Computed values

Mo$_{3}$OsBe$_{8}$ (space group P3m1) by r²SCAN -> ε$_{2}$^inter(3 eV) 21, ε$_{2}$^inter(5 eV) 10
VMnB (space group P$\bar{6}$2m) by r²SCAN -> ε$_{2}$^inter(0.5 eV) 20, ε$_{2}$^inter(0.75 eV) 20, ε$_{2}$^inter(1 eV) 30, ε$_{2}$^inter(1.25 eV) 36, ε$_{2}$^inter(1.5 eV) 43, ε$_{2}$^inter(2 eV) 36
Ba$_{3}$Cu$_{2}$ (space group P$\bar{3}$m1) by r²SCAN -> ε$_{2}$^inter(3 eV) 9.3, ε$_{2}$^inter(5 eV) 3.0
Lu$_{3}$Pd$_{5}$ (space group Cmcm) by r²SCAN -> ε$_{2}$^inter(3 eV) 11, ε$_{2}$^inter(5 eV) 7.6
GdTl3 (space group Pm-3m) by r²SCAN -> ε$_{2}$^inter(3 eV) 10, ε$_{2}$^inter(5 eV) 5.6
KNaAsSe$_{3}$ (space group Cmcm) by r2SCAN+rVV10 -> ε$_{2}$^inter(0.5 eV) 0.00, ε$_{2}$^inter(0.75 eV) 0.09, ε$_{2}$^inter(1 eV) 0.63, ε$_{2}$^inter(1.25 eV) 0.63, ε$_{2}$^inter(1.5 eV) 0.53, ε$_{2}$^inter(2 eV) 1.1
Ti5FeIr4 (space group P4/mmm) by r²SCAN -> ε$_{2}$^inter(3 eV) 23, ε$_{2}$^inter(5 eV) 14
YIrZn$_{11}$ (space group C2/m) by r²SCAN -> ε$_{2}$^inter(3 eV) 16, ε$_{2}$^inter(5 eV) 6.8
Au$_{4}$InBiSb$_{2}$ (space group I4/mmm) by r²SCAN -> ε$_{2}$^inter(3 eV) 6.1, ε$_{2}$^inter(5 eV) 3.1
Pd$_{4}$Sn$_{3}$Ge (space group Pm) by r²SCAN -> ε$_{2}$^inter(3 eV) 13, ε$_{2}$^inter(5 eV) 8.0
CaYMg2 (space group P4/mmm) by r²SCAN -> ε$_{2}$^inter(3 eV) 9.1, ε$_{2}$^inter(5 eV) 3.5
Ba$_{2}$Pt$_{4}$AuSn$_{3}$ (space group P$\bar{4}$m2) by r²SCAN -> ε$_{2}$^inter(3 eV) 8.0, ε$_{2}$^inter(5 eV) 6.3